Computed values

| crystal | space group | method | remark | result |
|---|---|---|---|---|
| Ir3Fe | P6_3/mmc | hybrid DFT (HSE06) | not the ground state; doubtful | cell volume 110.4 Å³; number of formula units Z 2 |
| AlSb | Cmcm | DFT (PBEsol) | - | cell volume (8 atoms) 183.9 Å³ |
| caesium tetrachloromercurate | Pnma | AM05 | - | cell volume (Z = 4) 1088 Å³ |
| Sn6Mn6Sm | P6/mmm | DFT (r2SCAN) | - | cell volume 261.0 Å³; number of atoms in the cell 13 |